First-principles data

compound & space group & functional & result \\
\hline
Sc$_2$BC$_2$ & #139 & r²SCAN & unscreened plasma frequency 3.91 eV; v$_F$,rms 4.48 ×10⁵ m/s; interconnect figure of merit ρλ 15.6 ×10⁻¹⁶ Ω m²; ω$_p$,min 2.94 eV; ħω_p (max) 5.34 eV; electrical resistivity times electron mean free path (ρ·λ) for transport along the best axis 10.5 ×10⁻¹⁶ Ω m² \\
Fe$_5$Co & #10 & r²SCAN & unscreened plasma frequency 6.10 eV; v$_F$,rms 5.29 ×10⁵ m/s; interconnect figure of merit ρλ 9.40 ×10⁻¹⁶ Ω m²; ω$_p$,min 5.87 eV; ħω_p (max) 6.25 eV; electrical resistivity times electron mean free path (ρ·λ) for transport along the best axis 9.04 ×10⁻¹⁶ Ω m² \\
YPt$_4$Zn$_8$ & #139 & r²SCAN & unscreened plasma frequency 5.35 eV; v$_F$,rms 6.88 ×10⁵ m/s; interconnect figure of merit ρλ 12.4 ×10⁻¹⁶ Ω m²; ω$_p$,min 4.37 eV; ħω_p (max) 5.77 eV; electrical resistivity times electron mean free path (ρ·λ) for transport along the best axis 11.0 ×10⁻¹⁶ Ω m² \\
Zr$_3$Co$_8$Al & #156 & r²SCAN & unscreened plasma frequency 1.30 eV; v$_F$,rms 1.04 ×10⁵ m/s; interconnect figure of merit ρλ 33.7 ×10⁻¹⁶ Ω m²; ω$_p$,min 0.88 eV; ħω_p (max) 1.46 eV; electrical resistivity times electron mean free path (ρ·λ) for transport along the best axis 27.4 ×10⁻¹⁶ Ω m² \\
La$_2$CrRh$_3$As$_4$ & #115 & r²SCAN & unscreened plasma frequency 3.19 eV; v$_F$,rms 4.20 ×10⁵ m/s; interconnect figure of merit ρλ 22.4 ×10⁻¹⁶ Ω m²; ω$_p$,min 1.78 eV; ħω_p (max) 3.70 eV; electrical resistivity times electron mean free path (ρ·λ) for transport along the best axis 17.2 ×10⁻¹⁶ Ω m² \\
BaCa$_2$IrO$_5$ & #71 & r²SCAN & unscreened plasma frequency 2.52 eV; v$_F$,rms 4.08 ×10⁵ m/s; interconnect figure of merit ρλ 31.8 ×10⁻¹⁶ Ω m²; ω$_p$,min 0.14 eV; ħω_p (max) 4.33 eV; electrical resistivity times electron mean free path (ρ·λ) for transport along the best axis 10.7 ×10⁻¹⁶ Ω m² \\
YAg2Al2 & I4/mmm & r²SCAN & unscreened plasma frequency 6.17 eV; v$_F$,rms 8.07 ×10⁵ m/s; interconnect figure of merit ρλ 10.8 ×10⁻¹⁶ Ω m²; ω$_p$,min 5.45 eV; ħω_p (max) 6.50 eV; electrical resistivity times electron mean free path (ρ·λ) for transport along the best axis 9.68 ×10⁻¹⁶ Ω m² \\
TiW7 & Im-3m & r²SCAN & unscreened plasma frequency 5.82 eV; v$_F$,rms 7.71 ×10⁵ m/s; interconnect figure of merit ρλ 12.3 ×10⁻¹⁶ Ω m² \\
HoPdGe & Pmmn & r²SCAN & unscreened plasma frequency 3.21 eV; v$_F$,rms 4.98 ×10⁵ m/s; interconnect figure of merit ρλ 25.3 ×10⁻¹⁶ Ω m²; ω$_p$,min 2.68 eV; ħω_p (max) 3.83 eV; electrical resistivity times electron mean free path (ρ·λ) for transport along the best axis 18.9 ×10⁻¹⁶ Ω m² \\
Y$_2$BiAs & #166 & r2SCAN+rVV10 & unscreened plasma frequency 2.39 eV; v$_F$,rms 6.90 ×10⁵ m/s; interconnect figure of merit ρλ 60.1 ×10⁻¹⁶ Ω m²; ω$_p$,min 2.23 eV; ħω_p (max) 2.46 eV; electrical resistivity times electron mean free path (ρ·λ) for transport along the best axis 57.2 ×10⁻¹⁶ Ω m² \\
Y$_6$CoSb$_2$ & #189 & r2SCAN+rVV10 & unscreened plasma frequency 1.89 eV; v$_F$,rms 2.59 ×10⁵ m/s; interconnect figure of merit ρλ 40.0 ×10⁻¹⁶ Ω m²; ω$_p$,min 1.29 eV; ħω_p (max) 2.72 eV; electrical resistivity times electron mean free path (ρ·λ) for transport along the best axis 21.2 ×10⁻¹⁶ Ω m² \\
ScHf3Ga12 & P4mm & r²SCAN & unscreened plasma frequency 4.75 eV; v$_F$,rms 8.45 ×10⁵ m/s; interconnect figure of merit ρλ 19.6 ×10⁻¹⁶ Ω m²; ω$_p$,min 3.63 eV; ħω_p (max) 5.22 eV; electrical resistivity times electron mean free path (ρ·λ) for transport along the best axis 16.2 ×10⁻¹⁶ Ω m² \\
Na$_2$AmS$_3$ & #12 & r²SCAN & unscreened plasma frequency 0.87 eV; v$_F$,rms 1.61 ×10⁵ m/s; interconnect figure of merit ρλ 112 ×10⁻¹⁶ Ω m²; ω$_p$,min 0.48 eV; ħω_p (max) 1.05 eV; electrical resistivity times electron mean free path (ρ·λ) for transport along the best axis 77.5 ×10⁻¹⁶ Ω m² \\
VCo$_2$Pd & #166 & r²SCAN & unscreened plasma frequency 3.14 eV; v$_F$,rms 2.87 ×10⁵ m/s; interconnect figure of merit ρλ 17.2 ×10⁻¹⁶ Ω m²; ω$_p$,min 2.81 eV; ħω_p (max) 3.29 eV; electrical resistivity times electron mean free path (ρ·λ) for transport along the best axis 15.7 ×10⁻¹⁶ Ω m² \\
Ti2RuCu & P4/mmm & r²SCAN & unscreened plasma frequency 4.20 eV; v$_F$,rms 3.12 ×10⁵ m/s; interconnect figure of merit ρλ 9.46 ×10⁻¹⁶ Ω m²; ω$_p$,min 4.06 eV; ħω_p (max) 4.46 eV; electrical resistivity times electron mean free path (ρ·λ) for transport along the best axis 8.38 ×10⁻¹⁶ Ω m² \\
LaMg$_2$PtGa & #107 & r²SCAN & unscreened plasma frequency 5.00 eV; v$_F$,rms 5.91 ×10⁵ m/s; interconnect figure of merit ρλ 12.0 ×10⁻¹⁶ Ω m²; ω$_p$,min 4.46 eV; ħω_p (max) 5.25 eV; electrical resistivity times electron mean free path (ρ·λ) for transport along the best axis 10.5 ×10⁻¹⁶ Ω m² \\
La2CoZnN & P4/mmm & r²SCAN & unscreened plasma frequency 3.98 eV; v$_F$,rms 5.05 ×10⁵ m/s; interconnect figure of merit ρλ 16.7 ×10⁻¹⁶ Ω m²; ω$_p$,min 3.78 eV; ħω_p (max) 4.37 eV; electrical resistivity times electron mean free path (ρ·λ) for transport along the best axis 13.0 ×10⁻¹⁶ Ω m² \\
ScMn$_3$B$_2$ & #191 & r²SCAN & unscreened plasma frequency 3.77 eV; v$_F$,rms 3.71 ×10⁵ m/s; interconnect figure of merit ρλ 14.1 ×10⁻¹⁶ Ω m²; ω$_p$,min 2.77 eV; ħω_p (max) 5.24 eV; electrical resistivity times electron mean free path (ρ·λ) for transport along the best axis 8.19 ×10⁻¹⁶ Ω m² \\
Ca$_4$AuGa & #15 & r²SCAN & unscreened plasma frequency 2.90 eV; v$_F$,rms 3.65 ×10⁵ m/s; interconnect figure of merit ρλ 24.0 ×10⁻¹⁶ Ω m²; ω$_p$,min 2.31 eV; ħω_p (max) 3.64 eV; electrical resistivity times electron mean free path (ρ·λ) for transport along the best axis 17.3 ×10⁻¹⁶ Ω m² \\
Sc$_5$SnSi$_2$ & #140 & r²SCAN & unscreened plasma frequency 1.88 eV; v$_F$,rms 1.71 ×10⁵ m/s; interconnect figure of merit ρλ 27.2 ×10⁻¹⁶ Ω m²; ω$_p$,min 1.83 eV; ħω_p (max) 1.91 eV; electrical resistivity times electron mean free path (ρ·λ) for transport along the best axis 26.5 ×10⁻¹⁶ Ω m² \\
TmRh₃B₂ & P6/mmm, #191 & r²SCAN & unscreened plasma frequency 4.93 eV; v$_F$,rms 5.85 ×10⁵ m/s; interconnect figure of merit ρλ 12.5 ×10⁻¹⁶ Ω m²; ω$_p$,min 2.88 eV; ħω_p (max) 7.50 eV; electrical resistivity times electron mean free path (ρ·λ) for transport along the best axis 5.77 ×10⁻¹⁶ Ω m² \\
YNi$_2$In$_2$ & #129 & r²SCAN & unscreened plasma frequency 4.70 eV; v$_F$,rms 4.91 ×10⁵ m/s; interconnect figure of merit ρλ 11.4 ×10⁻¹⁶ Ω m²; ω$_p$,min 3.71 eV; ħω_p (max) 5.12 eV; electrical resistivity times electron mean free path (ρ·λ) for transport along the best axis 9.31 ×10⁻¹⁶ Ω m² \\
Ni$_{16}$GeP$_5$ & #2 & r²SCAN & unscreened plasma frequency 2.26 eV; v$_F$,rms 2.14 ×10⁵ m/s; interconnect figure of merit ρλ 22.1 ×10⁻¹⁶ Ω m²; ω$_p$,min 1.63 eV; ħω_p (max) 2.73 eV; electrical resistivity times electron mean free path (ρ·λ) for transport along the best axis 16.2 ×10⁻¹⁶ Ω m² \\
Pd$_3$PtAg$_4$ & #71 & r²SCAN & unscreened plasma frequency 6.19 eV; v$_F$,rms 7.18 ×10⁵ m/s; interconnect figure of merit ρλ 9.92 ×10⁻¹⁶ Ω m²; ω$_p$,min 5.45 eV; ħω_p (max) 6.87 eV; electrical resistivity times electron mean free path (ρ·λ) for transport along the best axis 7.60 ×10⁻¹⁶ Ω m² \\
MnTi2Te6 & C2/m & r2SCAN+rVV10 & unscreened plasma frequency 2.56 eV; v$_F$,rms 4.57 ×10⁵ m/s; interconnect figure of merit ρλ 38.0 ×10⁻¹⁶ Ω m²; ω$_p$,min 2.21 eV; ħω_p (max) 2.78 eV; electrical resistivity times electron mean free path (ρ·λ) for transport along the best axis 32.8 ×10⁻¹⁶ Ω m² \\